Formula  Symmetry  Theory  Remark  Result
Pr2CuO4  Cmce  r²SCAN  4f levels left out  convex hull distance ΔE$_{hull}$ 28 meV per atom; density 7.30 g cm⁻³; total magnetic moment without the 4f contribution 0.00 μB per formula unit
Cl5 Co1 Hg1 Tl1  No. 15  r²SCAN+U+rVV10  -  convex hull distance ΔE$_{hull}$ 51 meV per atom; density 4.92 g cm⁻³; formation energy with SOC -0.915 eV/atom
P1 Pb1 Se4 Tl1  No. 33  r²SCAN+rVV10  -  convex hull distance ΔE$_{hull}$ 0.0 meV per atom; atomization energy per atom 3.25 eV/atom; density 6.41 g cm⁻³; formation energy with SOC -0.361 eV/atom
Mg1 O6 Pd3  No. 65  r²SCAN  -  convex hull distance ΔE$_{hull}$ 0.0 meV per atom; atomization energy per atom 4.16 eV/atom; density 6.66 g cm⁻³
F3 Mo1 O3 Tl3  No. 146  r²SCAN  -  convex hull distance ΔE$_{hull}$ 0.0 meV per atom; atomization energy per atom 4.31 eV/atom; density 7.35 g cm⁻³; formation energy with SOC -1.946 eV/atom
barium orthothiophosphate  No. 166  r²SCAN+rVV10  -  convex hull distance ΔE$_{hull}$ 41 meV per atom; atomization energy per atom 4.43 eV/atom; density 3.72 g cm⁻³
Li5Mn5O12  C2/m  r²SCAN+U  -  convex hull distance ΔE$_{hull}$ 75 meV per atom; density 3.81 g cm⁻³
K2 O6 Te1 Ti1  No. 146  r²SCAN  -  convex hull distance ΔE$_{hull}$ 0.0 meV per atom; atomization energy per atom 4.69 eV/atom; density 3.94 g cm⁻³; formation energy with SOC -2.110 eV/atom
Ag1 Ca3 Sr1  No. 8  r²SCAN  -  convex hull distance ΔE$_{hull}$ 22 meV per atom; atomization energy per atom 2.30 eV/atom; density 2.74 g cm⁻³
rhodium trifluoride  No. 36  r²SCAN  -  convex hull distance ΔE$_{hull}$ 91 meV per atom; atomization energy per atom 3.74 eV/atom; density 5.01 g cm⁻³
AgZr2(PO4)3  R-3c  r²SCAN  -  convex hull distance ΔE$_{hull}$ 0.0 meV per atom; atomization energy per atom 6.00 eV/atom; density 3.68 g cm⁻³
B2 Ba3 O12 Ti3  No. 189  r²SCAN  -  convex hull distance ΔE$_{hull}$ 14 meV per atom; atomization energy per atom 6.55 eV/atom; density 4.99 g cm⁻³
Ge1 La2 O8 W1  No. 82  r²SCAN  -  convex hull distance ΔE$_{hull}$ 0.0 meV per atom; atomization energy per atom 6.47 eV/atom; density 6.70 g cm⁻³; formation energy with SOC -2.930 eV/atom
C3 Ca3 Ir1 N3  No. 176  r²SCAN  -  convex hull distance ΔE$_{hull}$ 13 meV per atom; atomization energy per atom 5.81 eV/atom; density 4.03 g cm⁻³; formation energy with SOC -0.752 eV/atom
Bi1 Li1 S1 Se1  No. 160  r²SCAN  -  convex hull distance ΔE$_{hull}$ 10 meV per atom; atomization energy per atom 3.17 eV/atom; density 5.92 g cm⁻³; formation energy with SOC -0.749 eV/atom
cesium trivanadate  No. 11  r²SCAN  -  convex hull distance ΔE$_{hull}$ 0.0 meV per atom; atomization energy per atom 5.66 eV/atom; density 3.89 g cm⁻³